- Ir3Sb2Te4 (space group P21/c): r2SCAN+rVV10 volume of the conventional unit cell (Z = 2) 405.5 Å³
- CdSn4Se5 (space group I4/m): PBEsol cell volume (Z = 2) 512.7 Å³
- B20 CoSi (space group P213): r²SCAN cell volume V 84.24 Å³, number of atoms in the cell 8
- NaScZn4N4 (space group P2/m): r2SCAN+D3(BJ) volume of the unit cell 111.6 Å³, number of atoms in the cell 10
- ZnZr6Sn (space group P-6m2): MS-B86bl conventional cell volume 171.6 Å³, number of formula units Z 1
- Zn3CuSe4 (space group P-43m): PBEsol volume of the unit cell 173.9 Å³, number of formula units Z 1, volume per atom 21.73 Å³
- Ca2HfTiN4 (space group P2/m): r²SCAN cell volume V 98.24 Å³, number of formula units Z 1
- LiZnPO4 (space group Pnma): SevenNet-0 (machine-learned potential) cell volume 294.9 Å³, number of formula units Z 4
- LiAsN2 (space group I-42d): revTPSS unit cell volume (Z = 4) 175.0 Å³
- TiZrO4 (space group P21/m): LDA volume of the conventional unit cell 125.2 Å³, number of formula units Z 2
- Sm2H4S (space group R-3m): r²SCAN cell volume (hexagonal axes, 21 atoms) 270.1 Å³
- PbTiO3 (space group P21/m): PET-OMAD-S (machine-learned potential) unit cell volume (Z = 2) 154.1 Å³
- SrZnSb (space group C2/m): r2SCAN+SOC unit cell volume (12 atoms) 355.2 Å³
- knorringite (Mg3Cr2Si3O12): r2SCAN+U unit cell volume 1565 Å³, number of formula units Z 8, volume per atom 9.780 Å³
- Ti3Ir2NiAl2Si (space group Amm2): r²SCAN unit cell volume (Z = 2) 259.1 Å³, volume per atom 14.39 Å³
- Co3PtN (space group Pm-3m): r²SCAN unit cell volume (5 atoms) 54.44 Å³